Sc4AsTe3 [Cmmm] by the Boltzmann equation for a metal (on r2SCAN's electron-phonon coupling, with PBEsol's spin-orbit correction) → conduction-electron mean free path at 300 K calculated with r2SCAN plus any correction for spin-orbit interaction 5.3 nm, intrinsic (phonon-limited) resistivity ρ_e-ph at T = 300 K (r²SCAN plus SOC correction, if any) 45.53 uOhm cm, ρ(300 K) for 8 nm × 8 nm wire (r2SCAN, SOC-corrected where applicable) 58.4 uOhm cm, electron momentum relaxation time at 300 K (Drude model) 12.4 fs, resistivity anisotropy ρ_max/ρ_min (r2SCAN, with any spin-orbit correction) 1.67, minimum over directions of the phonon-limited resistivity ρ at 300 K (r2SCAN, with SOC correction if any) 37.45 uOhm cm